Simulation summary

DFT (r2SCAN) run on monoclinic B2C6Mg (P2_1/c) finished: formation energy ΔEcp relative to the most competing phases = 52 meV per atom
DFT (r2SCAN) run on tetragonal AgCr8Ir4Mg2Pd9 (P4/mmm) finished: formation energy ΔEcp relative to the most competing phases = -1 meV per atom, DOS at EF = 0.47 per eV per atom
r2SCAN+rVV10 run on orthorhombic K2O2STi (Cmcm) finished: formation energy ΔEcp relative to the most competing phases = -23 meV per atom
r2SCAN+rVV10 run on Y2Co2Se5 (Cm) finished: formation energy ΔEcp relative to the most competing phases = 42 meV per atom, cohesive energy per atom = 4.89 eV atom⁻¹